At the r2SCAN meta-GGA level, Ir4Na3O12 (P1) shows a volume of the conventional unit cell of 253.1 Å³ and a number of formula units Z of 1.

At the HSE06 hybrid DFT level, RhAu (P-6m2) shows a volume of the conventional unit cell of 32.14 Å³ and a number of atoms in the cell of 2.

At the DFT (PBE) level, Fe (Fm-3m) (remark: doubtful) shows a volume of the conventional unit cell (4 atoms) of 40.91 Å³.

At the SevenNet-0+D3(BJ) (machine-learned potential) level, β-quartz GeO2 (P6222) shows a volume of the conventional unit cell of 148.8 Å³ and a number of atoms in the cell of 9.

At the vdW-DF-cx level, GaMn (Cmcm) shows a volume of the conventional unit cell of 105.6 Å³ and a number of atoms in the cell of 8.

At the r2SCAN+D4 level, Mo2BTeSe4 (P3m1) shows a volume of the conventional unit cell (16 atoms) of 331.7 Å³.

According to HSE06 hybrid DFT, Mo3In2O12 (Pbcn) has a volume of the conventional unit cell of 1281 Å³ and a number of atoms in the cell of 68.

At the SevenNet-l3i5 (machine-learned potential) level, Cd2SiO4 (Pbam) shows a volume of the conventional unit cell of 158.0 Å³ and a number of atoms in the cell of 14.

According to PET-OMat-S (machine-learned potential), MnCaTeSO8 (P3m1) has a volume of the conventional unit cell of 182.2 Å³ and a number of formula units Z of 1.

According to r2SCAN meta-GGA, VLiSeS2 (Cm) has a volume of the conventional unit cell of 233.8 Å³ and a number of atoms in the cell of 10.

At the DFT (PBEsol) level, NbTa3Rb4O12 (Im-3m) shows a volume of the conventional unit cell of 518.7 Å³ and a number of atoms in the cell of 40.

At the r2SCAN meta-GGA level, LaMn2As2 (I4/mmm) shows a volume of the conventional unit cell (Z = 2) of 204.9 Å³ and a volume per atom of 20.49 Å³.

At the DFT (PBEsol) level, Al5ZnSc6 (Cmmm) shows a volume of the conventional unit cell of 447.7 Å³, a number of formula units Z of 2 and a volume per atom of 18.65 Å³.

According to DFT (PBEsol), NbTaP2 (Pc) has a volume of the conventional unit cell of 124.1 Å³, a number of formula units Z of 2 and a volume per atom of 15.51 Å³.

According to PET-OMat-S+D3(BJ) (machine-learned potential), TlAgBr2Cl2 (Cm) has a volume of the conventional unit cell of 328.4 Å³, a number of formula units Z of 2 and a volume per atom of 27.37 Å³.

At the DFT (PBEsol) level, ordered KBr0.5Cl0.5 (P4/mmm) shows a volume of the conventional unit cell (4 atoms) of 112.4 Å³.

According to HSE06 hybrid DFT, CrGeS2 (R-3m) (remark: not the ground state) has a volume of the conventional unit cell (hexagonal axes) of 236.0 Å³, a number of formula units Z of 3 and a volume per atom of 19.67 Å³.

According to DFT (PBE), CrErSi3 (P63/mmc) has a volume of the conventional unit cell (Z = 2) of 162.6 Å³.

According to r2SCAN+rVV10, Y3RuSb4 (R-3m) has a volume of the conventional unit cell (hexagonal axes) of 630.5 Å³ and a number of atoms in the cell of 24.

According to r2SCAN meta-GGA, Cr4CH3 (Pm-3m) has a volume of the conventional unit cell (Z = 1) of 61.28 Å³.

At the DFT (PBE) level, cubic ZrH2 shows a volume of the conventional unit cell (12 atoms) of 111.1 Å³ and a volume per atom of 9.261 Å³.

At the rev-vdW-DF2 level, ordered In0.5Ga0.5Sb (P3m1) shows a volume of the conventional unit cell (4 atoms) of 130.3 Å³.

At the r2SCAN meta-GGA level, AuNbTi2 (Fm-3m) shows a volume of the conventional unit cell (16 atoms) of 264.6 Å³.

According to DFT (PBEsol), D022 Al3Nb (I4/mmm) has a volume of the conventional unit cell (Z = 2) of 125.2 Å³ and a volume per atom of 15.65 Å³.

At the DFT (PBEsol) level, MgZnAg2 (Fm-3m) shows a volume of the conventional unit cell of 259.8 Å³, a number of formula units Z of 4 and a volume per atom of 16.24 Å³.

According to AM05, Sn2Si3 (Cm) has a volume of the conventional unit cell of 509.4 Å³ and a number of formula units Z of 4.

At the HSE06 hybrid DFT level, α-KNO3 (Pnma) shows a volume of the conventional unit cell (20 atoms) of 329.6 Å³ and a volume per atom of 16.48 Å³.

According to r2SCAN meta-GGA, Ta2Zr3Si3O (P63/mcm) has a volume of the conventional unit cell of 281.5 Å³ and a number of formula units Z of 2.

According to r2SCAN+U, Tl2Mo3O12 (R-3) has a volume of the conventional unit cell (hexagonal axes, Z = 6) of 2021 Å³.

According to vdW-DF-cx, Sb4AsTe4 (P-3m1) has a volume of the conventional unit cell of 267.8 Å³, a number of formula units Z of 1 and a volume per atom of 29.75 Å³.

At the PET-OMat-S (machine-learned potential) level, HFeO2 (C2/c) (remark: doubtful: this method may have relaxed the cell to another structure than the given one) shows a volume of the conventional unit cell (16 atoms) of 148.0 Å³.

At the WC level, alpha-Ti3Au shows a volume of the conventional unit cell of 65.13 Å³ and a number of formula units Z of 1.